Computed values

| compound | symmetry | functional | remark | magnetic moment per formula unit [μB] |
|---|---|---|---|---|
| SrCaMnSe₃ | Cmcm | r²SCAN+rVV10 | - | 0.00 |
| cuprostibite (Cu₂Sb) | - | DFT-r2SCAN | - | 0.00 |
| K2Mg(CO3)2 | R-3m | r²SCAN+rVV10 | - | 0.00 |
| URh₂Ge₂ | Fmmm | DFT-r2SCAN | - | 0.00 |
| Y3CoGa3Sn2 | P-62m | DFT-r2SCAN | - | 0.6 |
| LuAgSe₂ | P3̄m1 | r²SCAN+rVV10 | - | 0.00 |
| Cd2Zn3Se3S2 | Cmc21 | DFT-r2SCAN | - | 0.00 |
| Co₃Ni | Pm3̄m | DFT-r2SCAN | - | 6.27 |
| MgNi₈Zn₁₁Ge₄ | Imm2 | r²SCAN+rVV10 | - | 0.00 |
| NiPd | R3̄m | DFT-PBEsol | - | 1.08 |
| Ba₃Ta₅O₁₅ | P4/mbm | DFT-r2SCAN | - | 0.00 |
| Ca₂TiF₆ | P3̄m1 | DFT-r2SCAN | - | 0.00 |
| RhPtAg₂Cd₄ | P4mm | r²SCAN+rVV10 | - | 0.00 |
| KH₂Cl₃ | Imm2 | r²SCAN+rVV10 | - | 0.00 |
| Ti₂NiCu | Pmma | DFT-PBE | - | 0.00 |
| Fe₃Al₂Pb | P3̄m1 | DFT-PBEsol | another spin order may be lower | 1.01 |
| MgPtO₃ | R3c | DFT-r2SCAN | - | 0.00 |
| Cs2NaGdHF5 | Amm2 | DFT-r2SCAN | the magnetic order is undecided | 7.0 |
| Ni(CN)Cl | Immm | DFT-r2SCAN | - | 0.00 |
| Pt₃Fe | R3̄m | WC | another spin order may be lower | 3.49 |
| Sc₂WO₆ | P321 | DFT-r2SCAN | - | 0.00 |
| Na₂CuF₄ | P2₁/c | DFT-PBEsol | - | 1.00 |
| Fe3Ge | I4/mmm | DFT-r2SCAN | - | 7.8 |
| NaW₆CCl₁₈ | P1 | r²SCAN+U+rVV10 | - | 3.00 |
| SrPdZrSe₃ | Cmcm | optB86b-vdW | - | 0.00 |
| Pb4Bi3 | P63/m | r²SCAN+rVV10 | - | 0.00 |
| Tb₄Al₁₃ | Im3̄m | DFT-r2SCAN | 4f moments left out | 0.00 |
| YPdH₃ | Cmcm | DFT-r2SCAN | - | 0.00 |
| MgAl₂V₃O₈ | R3̄m | DFT-r2SCAN | - | 0.00 |
| Bh-ordered CoPt | - | DFT-PBE | - | 2.20 |
| Fe₂CoPtNi₂ | P4mm | DFT-HSE06 | another spin order may be lower | 10.07 |
| InSb₂Te | P3̄m1 | r²SCAN+rVV10 | - | 0.00 |